| formula | symmetry | theory | result |
|---|---|---|---|
| hexagonal TiTaGeC | P6₃mc, hexagonal | r2SCAN | average QTAIM charge of Ti 1.52 e; average QTAIM charge of Ta 1.44 e; average QTAIM charge of Ge -0.95 e; average QTAIM charge of C -2.01 e |
| SrAuScTe3 | P21/m | r²SCAN+rVV10 | modulus of rigidity 18.1 GPa; modulus of elasticity 47.5 GPa; Poisson's coefficient ν 0.31; theoretical density 6.85 g cm⁻³; bulk modulus under hydrostatic loading 41.5 GPa; Ranganathan–Ostoja-Starzewski anisotropy index 2.5 |